[r2SCAN+DMFT at 600 K with no U on the anions] Bi3Ir3O11 (space group Pn-3), double counting: following, bands: r2scan, kelvin: 600: relative DMFT spectral weight of the magnetic ions at the poorer gap edge (taken as 0 for no gap or a gap set by a wide band) = 0.00 %